According to r2SCAN+rVV10, Cu₂GeS₃ (010) on Cu₂SiS₃ (010) has a work of separation of 1.28 J/m², a shortest distance across of 2.21 Å and an interface dipole of -0.0719 eV.

According to r2SCAN+rVV10, K2TlPaSe4 (P2/m) has an elastic constant (C44) of 24.0 GPa, an elastic constant (C55) of 15.0 GPa, an elastic constant (C66) of 17.4 GPa, an elastic constant (C15) of -1.7 GPa, an elastic constant (C25) of 6.8 GPa and an elastic constant (C35) of -4.0 GPa.

According to r2SCAN+rVV10, C₁₀H₂Ag₄O₈ (P2₁/c, #14) has an elastic constant (C44) of 21.8 GPa, an elastic constant (C55) of 33.3 GPa, an elastic constant (C66) of 7.9 GPa, an elastic constant (C15) of 46.6 GPa, an elastic constant (C25) of 20.9 GPa and an elastic constant (C35) of 29.3 GPa.

According to DFT-r2SCAN, RhNa₂H₂F₈ (C2/m, #12) has a volume of 11 Å³ per atom.

According to DFT-r2SCAN, Ag₄MgY₅ (P4/mmm, #123) has a field gradient Vzz (Mg) of 0.10 ×10²¹ V/m², a field gradient's asymmetry (Mg) of 0.00, a quadrupole coupling size (Mg) of 0.502 MHz and a highest NQR line (Mg) of 0.151 MHz.

At the DFT-HSE06 level, a substitutional C impurity at the B site in hexagonal BN shows a transition level above valence band (+1/0) of 3.63 eV, a transition level below conduction band (+1/0) of 1.92 eV, a transition level above valence band (0/-1) of 5.39 eV and a transition level below conduction band (0/-1) of 0.16 eV.

At the PET-OMat-S (machine-learned potential) level, Fe₂CrCSn (P4/mmm, #123) (uniaxially strained by +3% along [001]) (remark: without LO-TO splitting) shows a highest zone-center phonon of 593 cm⁻¹.

At the DFT-r2SCAN level, In 3d core electrons in In₃Sr (P6₃/mmc, #194) (reference: indium, in space group 139) shows a binding energy from the Fermi level of 443.57 eV, a binding energy shift of -0.33 eV, an initial state part of the shift of -0.23 eV and a screening part of the shift of -0.09 eV.